Calculated properties

As measured, CsNO2 (Pm-3m) has a formation enthalpy of -85 kcal/mol (298 K). r2SCAN predicts that CsNO2 (space group Imm2) has a heat of formation of -0.97 eV/atom.
r2SCAN gives Pt9Fe2Sc (space group P4/mmm) a heat of formation of -0.57 eV/atom.
r2SCAN gives BiSO5H (space group P21/c) a heat of formation of -1.41 eV/atom.
r2SCAN+rVV10 gives Sn6Mg2Na4B9N9Se10S6 (space group P-6m2) a heat of formation of -1.04 eV/atom.
r2SCAN+U+rVV10 gives V3BiO6 (space group Cc) a heat of formation of -2.19 eV/atom.
PBEsol gives AuScC2 (space group Amm2) a heat of formation of 0.31 eV/atom.
r2SCAN+U predicts that RbNiO2 (space group C2/m) has a heat of formation of -1.23 eV/atom.
r2SCAN predicts that PtCoSi4 (space group P4/mmm) has a heat of formation of -0.44 eV/atom.
SOGGA11 predicts that TiReB2 (space group Amm2) has a heat of formation of -0.63 eV/atom.
r2SCAN+SOC predicts that MgAgLiSiSe3Te (space group P1) has a heat of formation of -0.77 eV/atom.
r2SCAN+U predicts that Ca3HgFe12Ti16O48 (space group R3) has a heat of formation of -2.69 eV/atom.
r2SCAN predicts that Mg3AsN (space group I4/mcm) has a heat of formation of -0.90 eV/atom.
r2SCAN gives AuRhV3 (space group I4mm) a heat of formation of -0.22 eV/atom.
r2SCAN gives AcPr2K3O6 (space group C2/m) a heat of formation of -2.78 eV/atom.
r2SCAN+rVV10 gives RhSiSb (space group R-3m) a heat of formation of -0.41 eV/atom.
r2SCAN+rVV10 predicts that In2ZnP2Te (space group Pmn21) has a heat of formation of -0.41 eV/atom.
r2SCAN gives Co4TiSc3 (space group P4/mmm) a heat of formation of -0.33 eV/atom.
N12 predicts that BaKSb (space group P-62m) has a heat of formation of -0.56 eV/atom.
r2SCAN gives Ca2Hf5O12 (space group P-1) a heat of formation of -3.69 eV/atom.
PBEsol predicts that Cu9Ag2AlNi3 (space group Cm) has a heat of formation of 0.02 eV/atom.
SevenNet-0+D3(BJ) (machine-learned potential) gives Sr2CaNSb (space group Imma) a heat of formation of -1.06 eV/atom.
r2SCAN gives La4Li4SiGe3 (space group C2) a heat of formation of -0.51 eV/atom.
r2SCAN predicts that Bi8Al7Cr(BO3)16 (space group P1) has a heat of formation of -2.41 eV/atom.
r2SCAN gives SnAg2F6 (space group P-31m) a heat of formation of -2.07 eV/atom.
r2SCAN gives ScRuRhSi (space group F-43m) a heat of formation of -0.94 eV/atom.
When BaO (Fm-3m) is measured, the formation enthalpy is -554 kJ/mol (298 K). PET-MAD (a learned potential that was trained on r2SCAN), at its own relaxed structure and not DFT's gives rock salt BaO a heat of formation of -2.79 eV/atom.
r2SCAN+rVV10 gives GaSnIBr4 (space group C2/m) a heat of formation of -0.76 eV/atom.
r2SCAN gives GaNi3Fe2 (space group P-3m1) a heat of formation of -0.14 eV/atom.
r2SCAN gives Cu4La (space group I4/mmm) a heat of formation of -0.10 eV/atom.
vdW-DF-cx gives alpha-Zn2BaAs2 (space group Pnma) a heat of formation of -0.72 eV/atom.
r2SCAN+rVV10 gives HfWS4 (space group Cmm2) (remark: doubtful: it includes the strain energy of another functional's geometry) a heat of formation of -1.17 eV/atom.
vdW-DF-cx gives α-IrV a heat of formation of -0.54 eV/atom.